Calculated properties

CdPSe2S (C2/m) by r²SCAN+D3(BJ) => volume of the conventional unit cell (Z = 4) 478.6 Å³
SnAg2TeS2 (Imm2) by r2SCAN => unit-cell volume 327.1 Å³, number of atoms in the cell 12
WBiO4 (P-1) by r²SCAN+U => cell volume V 161.8 Å³, number of atoms in the cell 12
KCs3BrICl2 (P4/mmm) by PET-OMat-S (machine-learned potential) => unit cell volume 384.7 Å³, number of formula units Z 1
GaPt5P (P4/mmm) by vdW-DF3-opt1 => unit cell volume (Z = 1) 105.5 Å³
Al2In2CaSrTeSe7 (P1) by PBEsol => volume of the conventional unit cell 387.8 Å³, number of formula units Z 1, volume per atom 27.70 Å³
CdNiPt2O6 (Cmmm) by r²SCAN+U => volume of the unit cell (Z = 2) 223.8 Å³
NaNdO2 (I41/amd) by MACE-MPA-0 (machine-learned potential) => volume of the conventional unit cell (16 atoms) 253.9 Å³
Cu3Mn6TbLi2 (Ama2) by PBE => volume of the unit cell (48 atoms) 727.7 Å³
Ru3W (Pmmn) by r²SCAN+SOC => conventional cell volume 112.5 Å³, number of formula units Z 2, volume per atom 14.06 Å³
Nb3Mo3PtAl (R3) by HSE06 => cell volume V (hexagonal axes) 386.5 Å³, number of atoms in the cell 24
PtTaS2Se2 (C2/m) by rVV10 => unit cell volume (12 atoms) 266.8 Å³
RuMo (R-3m) by WC => volume of the conventional unit cell (hexagonal axes) 87.07 Å³, number of atoms in the cell 6
TiSi3C4 (P3m1) by GFN1-xTB (tight binding) => unit cell volume (8 atoms) 90.45 Å³
MnRu2Sn (Fm-3m) by PBEsol (remark: not the ground state) => unit-cell volume (Z = 4) 232.6 Å³, volume per atom 14.54 Å³
InAl6P2Sb5 (R3m) by PBEsol => cell volume V (hexagonal axes, Z = 3) 1147 Å³
silver dimolybdate (P-1) by revPBE (remark: it relaxed far from the starting structure) => volume of the conventional unit cell (22 atoms) 629.0 Å³
manganese metal (Im-3m) by rev-vdW-DF2 => unit cell volume 21.30 Å³, number of atoms in the cell 2
beta-mercuric sulfide (F-43m) by PBEsol => conventional cell volume 204.2 Å³, number of atoms in the cell 8
PdYBr6 (P-1) by r²SCAN+rVV10 => volume of the unit cell 227.0 Å³, number of atoms in the cell 8
NaNGeO (R3m) by r2SCAN => cell volume (hexagonal axes, Z = 3) 209.0 Å³
perovskite-type Rh3ScB by LDA => unit-cell volume 66.13 Å³, number of atoms in the cell 5
Os7W6 (R-3m) by r2SCAN => cell volume (hexagonal axes, Z = 3) 597.4 Å³, volume per atom 15.32 Å³
Sc4SiSe3 (Cmmm) by PBEsol => volume of the conventional unit cell 315.9 Å³, number of atoms in the cell 16, volume per atom 19.75 Å³
Ag (Fm-3m) by r2SCAN => cell volume V (4 atoms) 69.28 Å³, volume per atom 17.32 Å³
AlGaPd2Cd4 (P-6m2) by PBEsol => unit cell volume 144.6 Å³, number of formula units Z 1, volume per atom 18.08 Å³
VTa2CN2 (Ama2) by SevenNet-l3i5 (machine-learned potential) => unit cell volume (Z = 4) 264.6 Å³
2H-MoSSe (P6_3mc) by LDA => unit-cell volume 109.3 Å³, number of atoms in the cell 6
BiAgO2 (R-3m) by r2SCAN => volume of the conventional unit cell (hexagonal axes, Z = 3) 220.8 Å³
OsOI2 (Immm) by r²SCAN+D3(BJ) => volume of the conventional unit cell 197.6 Å³, number of formula units Z 2
(NH4)3P3O6N3H3·H2O (P2_1) by r²SCAN+rVV10 => conventional cell volume (Z = 2) 562.3 Å³
CuYO3 (R-3c) by WC => unit-cell volume (hexagonal axes, Z = 6) 316.9 Å³